{"compound": "CrPt5(010)", "space_group": "Cmmm, #65", "system": "11.7 Å film", "method": "DFT (PBEsol)", "net magnetization [μB per atom]": 0.42}
{"compound": "KCuMoCl6", "space_group": "C2/c, #15", "method": "r2SCAN+U+rVV10", "net magnetization [μB per atom]": 0.00}
{"compound": "La4NiGa3", "space_group": "Pmm2, #25", "method": "DFT (r2SCAN)", "net magnetization [μB per atom]": 0.00}
{"compound": "WCo5", "space_group": "P-62m, #189", "system": "on the lattice of CuCo5", "method": "DFT (PBEsol)", "net magnetization [μB per atom]": 0.57}
{"compound": "(BF3)(PF3)", "space_group": "P21/m, #11", "method": "r2SCAN+rVV10", "net magnetization [μB per atom]": 0.00}
{"compound": "InNiO3(11-20)", "space_group": "R3c, #161", "system": "7.8 Å film", "method": "HISS", "net magnetization [μB per atom]": 0.20}
{"compound": "Tb2Tc2O7", "space_group": "Fd-3m, #227", "method": "DFT (r2SCAN)", "remark": "4f moments left out", "net magnetization [μB per atom]": 0.00}
{"compound": "Cs3LiPa3Se8", "space_group": "R-3m, #166", "method": "r2SCAN+rVV10", "net magnetization [μB per atom]": 0.20}